First-principles data

Fe2SnGe (P4/nmm) by r²SCAN -> unit-cell volume (80 atoms) 1374 Å³
Li2HgSiTe2S2 (No. 5) by r²SCAN -> cell volume (16 atoms) 401.6 Å³, volume per atom 25.10 Å³
HfWTi2C4 (Pmmm) by GGA-PBEsol -> cell volume 84.18 Å³, number of formula units Z 1
SnMgO2 (No. 99) by rVV10 -> cell volume (4 atoms) 72.02 Å³
hcp Ta (P63/mmc) by PBEsol+SOC -> cell volume V (2 atoms) 36.21 Å³
MgZnO2 (No. 166) by LDA -> unit cell volume (hexagonal axes) 110.5 Å³, number of formula units Z 3
L21 VFe2Sn by GGA-PBEsol (remark: not the ground state) -> unit cell volume 205.5 Å³, number of atoms in the cell 16, volume per atom 12.84 Å³
NaTl2CrF6 (No. 225) by GGA-PBE -> conventional cell volume (40 atoms) 634.8 Å³, volume per atom 15.87 Å³
BeZnPb2P2As2 (No. 1) by r2SCAN+SOC -> unit cell volume 188.0 Å³, number of formula units Z 1
CdZnSSe (P-6m2) by mBEEF -> cell volume V (8 atoms) 159.7 Å³
Ga2Sb3N4As (No. 44) by LDA -> volume of the unit cell 333.0 Å³, number of formula units Z 2
TlBiF6 (R-3m) by HSE -> cell volume V (hexagonal axes, 24 atoms) 457.0 Å³
cubic boron arsenide by PET-OMAD-S (machine-learned potential) -> unit cell volume 109.1 Å³, number of atoms in the cell 8
CuGa3As2Se2 (P-4m2) by PET-MAD-S 1.6 (machine-learned potential) -> cell volume V (8 atoms) 179.1 Å³, volume per atom 22.39 Å³
V4InGeN2 (No. 187) by r²SCAN -> unit-cell volume 98.41 Å³, number of formula units Z 1, volume per atom 12.30 Å³
LiFeP (No. 129) by r²SCAN -> cell volume 83.94 Å³, number of formula units Z 2, volume per atom 13.99 Å³
BSeF (No. 38) by r2SCAN+rVV10 -> cell volume 115.0 Å³, number of formula units Z 2
La2CdCuSi2 (No. 187) by vdW-DF3-opt2 -> volume of the conventional unit cell 137.1 Å³, number of formula units Z 1, volume per atom 22.85 Å³
V3C2 (No. 63) by PET-OMat-S (machine-learned potential) -> unit cell volume 196.2 Å³, number of formula units Z 4
Li4VCO6 (No. 5) by r2SCAN+rVV10 -> conventional cell volume 229.0 Å³, number of atoms in the cell 24
Ta5S8 (C2/m) by r2SCAN+rVV10 -> cell volume 467.2 Å³, number of atoms in the cell 26
Al4PAsSb2 (No. 156) by r2SCAN+D3(BJ)-ATM -> volume of the conventional unit cell (8 atoms) 201.0 Å³, volume per atom 25.12 Å³
gadolinium arsenate (GdAsO4) (No. 14) by r²SCAN -> unit cell volume (Z = 4) 305.3 Å³
ScInS2 (No. 160) by GGA-PBEsol -> unit cell volume (hexagonal axes) 258.5 Å³, number of formula units Z 3, volume per atom 21.54 Å³